Calculated properties

Q: What does r²SCAN give for the (111) facet of PrTi2Al20 in Fd-3m (3 Al termination above TiAl3)?
A: The WF is 4.38 eV.

Task: estimate the r²SCAN result for the (331) surface of ScB12 in Fm-3m.
Answer: WF 4.21 eV

Q: What does r²SCAN give for the (11-20) surface of TiV2NiSi2 in R-3m (7.4 Å film)?
A: The WF is 4.01 eV.

Task: estimate the GGA-PBEsol result for the (001) facet of MoNi2 in Cmcm (8.3 Å film).
Answer: WF 5.05 eV

Q: What does r²SCAN give for the (100) surface of LaInO in P4/nmm?
A: The WF is 2.35 eV.

Q: What does DFT-LDA give for the (100) facet of TiCoPtGa in I-4m2 (7.7 Å film)?
A: The WF is 4.24 eV.

Q: What does r²SCAN give for the (001) facet of DyPtAu in Cmcm?
A: The WF is 4.24 eV.

Task: estimate the r²SCAN result for the (201) facet of MnCo3 in Cmmm.
Answer: WF 4.68 eV

Q: What does r²SCAN give for the (001) surface of SrAu2ZnSn in I-4m2 (ending in Au over Sr)?
A: The WF is 3.98 eV.

Task: estimate the r²SCAN+rVV10 result for the (100) surface of CaFeO3 in Pnma (7.9 Å film).
Answer: WF 5.98 eV

Q: What does r²SCAN+D3(BJ)+SOC give for the (100) surface of BaRhPdSb2 in P4/nmm (7.0 Å film)?
A: The WF is 3.61 eV.

Task: estimate the r²SCAN result for the (10-14) facet of Hf3Ta3Bi2 in R32.
Answer: WF 3.64 eV